dinickel boride (Ni<sub>2</sub>B) (No. 225)
functional: PBEsol
volume of the unit cell: 110.9 Å³
number of atoms in the cell: 12

C3H9Br2IO (C2/c)
functional: r2SCAN
cell volume (128 atoms): 1855 Å³

Cd<sub>2</sub>Zn<sub>3</sub>SeTe<sub>4</sub> (No. 44)
functional: LDA
cell volume V: 565.2 Å³
number of formula units Z: 2

SrCaNBr (P63mc)
functional: PET-MAD-S 1.6 (machine-learned potential)
unit cell volume (8 atoms): 179.8 Å³

scheelite-type barium tungstate (No. 88)
functional: PBEsol
unit cell volume: 397.4 Å³
number of atoms in the cell: 24
volume per atom: 16.56 Å³

Ga3AlP4 (I-42m)
functional: r2SCAN
volume of the unit cell: 325.4 Å³
number of atoms in the cell: 16

VP<sub>2</sub>O<sub>7</sub> (No. 4)
functional: PBE
cell volume: 262.3 Å³
number of atoms in the cell: 20

barium zirconate (BaZrO<sub>3</sub>) (No. 148)
functional: HSE06
cell volume V (hexagonal axes): 489.2 Å³
number of atoms in the cell: 30
volume per atom: 16.31 Å³

K<sub>2</sub>BaFe<sub>6</sub>O<sub>11</sub> (No. 100)
functional: r2SCAN+U
conventional cell volume: 628.8 Å³
number of formula units Z: 2

half-Heusler HfCoBi (F-43m)
functional: PET-OMat-S (machine-learned potential)
unit cell volume (Z = 4): 238.0 Å³
volume per atom: 19.83 Å³

Y<sub>2</sub>In<sub>2</sub>S (No. 166)
functional: HSE12s+SOC
volume of the unit cell (hexagonal axes, Z = 3): 397.1 Å³

TaRu (No. 123)
functional: r2SCAN
unit cell volume (2 atoms): 31.44 Å³